Q: What does r2SCAN give for LiSc3Rh4 in Im-3m?
A: The density is 7.39 g/cm³, the cohesive energy is 5.27 eV/atom and the states at Fermi level is 0.389 per eV per atom.

Task: estimate the r²SCAN+U result for NaUF6 in Fm-3m.
Answer: volume 21 Å³/atom

Q: What does HSE06 give for ordered Mo0.5W0.5N in P-6m2 (fixed ZrWN2 cell)?
A: The density of states within about 0.2 eV of the Fermi level is 0.631 states/eV per atom and the mean Fermi velocity is 4.507 10⁵ m/s.

Q: What does r2SCAN give for Zr2Co3Si in P63/mmc?
A: The colour CIELAB (L*) is 80, the colour CIELAB (a*) is 4, the colour CIELAB (b*) is -3 and the colour CIELAB (C*) is 5.